{"compound": "C2H7N11", "space_group": "P-1", "method": "r2SCAN+rVV10", "average QTAIM atomic volume of C [Å³]": 4.7, "average QTAIM atomic volume of H [Å³]": 3.0, "average QTAIM atomic volume of N [Å³]": 14.3}